DFT results

compound	symmetry	theory	remark	net magnetic moment [μB/formula unit]
MgBeB₆	No. 74	r2SCAN+rVV10	-	0.00
CaPO₃F	No. 12	r²SCAN	-	0.00
SrSi₂O₂N₂	No. 36	r2SCAN+rVV10	-	0.00
Y₃FeIr₅	No. 148	PBE	-	0.00
SmPtP	No. 187	r²SCAN	4f moments left out	0.00
Ba2Ca5LaRu	Cmcm	r²SCAN	-	0.00
ScHfRhCo	No. 216	optB86b-vdW	-	0.55
InW2O6	Ima2	r²SCAN	-	0.00
Tl2Co3RuF12	C2/m	r2SCAN+U	-	1.00
B1 RbF	-	r²SCAN	-	0.00
Zr₂FeGaC	No. 123	HSE06	not the ground state	2.75
HgCd₂Cl₆	No. 12	r2SCAN+D4	-	0.00